Hf1 Mn1 Rh2 (Fm$\bar{3}$m) was studied in DFT (r2SCAN), where its partial DOS of Hf 5d states at E$_{F}$ per eV and Hf atom equals 0.33, its partial DOS of Mn 3d states at E$_{F}$ per eV and Mn atom equals 0.091 and its partial DOS of Rh 4d states at E$_{F}$ per eV and Rh atom equals 0.20.
La5 Pb3 Se1 (P6$_{3}$/mcm) was studied in DFT (r2SCAN), where its partial DOS of La 5d states at E$_{F}$ per eV and La atom equals 0.70, its partial DOS of La 4f states at E$_{F}$ per eV and La atom equals 0.049, its partial DOS of Pb 6s states at E$_{F}$ per eV and Pb atom equals 0.004, its partial DOS of Pb 6p states at E$_{F}$ per eV and Pb atom equals 0.082 and its partial DOS of Se 4p states at E$_{F}$ per eV and Se atom equals 0.027.